Q: What does DFT (r2SCAN) give for TlCrAsO₆ (C2)?
A: The arsenic 4s occupation number per atom is 0.7, the normalized first moment of the occupied As 4s projected density of states about the VBM is -10.06 eV, the arsenic 4p occupation number per atom is 1.1, the normalized first moment of the occupied As 4p projected density of states about the VBM is -6.32 eV, the oxygen 2p occupation number per atom is 4.9 and the normalized first moment of the occupied O 2p projected density of states about the VBM is -3.70 eV.

Q: What does r2SCAN+U give for MnTi(BO₃)₂ (R3̄)?
A: The manganese 3d occupation number per atom is 5.1, the normalized first moment of the occupied Mn 3d projected density of states about the VBM is -2.12 eV, the titanium 3d occupation number per atom is 1.8, the normalized first moment of the occupied Ti 3d projected density of states about the VBM is -4.59 eV, the boron 2p occupation number per atom is 1.0 and the normalized first moment of the occupied B 2p projected density of states about the VBM is -5.79 eV.

Q: What does r2SCAN+U+rVV10 give for CsNiIrBr₆ (P312)?
A: The cesium 5p occupation number per atom is 6.0, the normalized first moment of the occupied Cs 5p projected density of states about the VBM is -7.90 eV, the nickel 3d occupation number per atom is 8.3, the normalized first moment of the occupied Ni 3d projected density of states about the VBM is -3.97 eV, the iridium 5d occupation number per atom is 7.6 and the normalized first moment of the occupied Ir 5d projected density of states about the VBM is -2.04 eV.

Q: What does DFT (r2SCAN) give for Na₃Pa₃UN₈ (R3̄m)?
A: The uranium 5f occupation number per atom is 2.6, the normalized first moment of the occupied U 5f projected density of states about the VBM is -1.11 eV, the nitrogen 2p occupation number per atom is 3.8 and the normalized first moment of the occupied N 2p projected density of states about the VBM is -1.64 eV.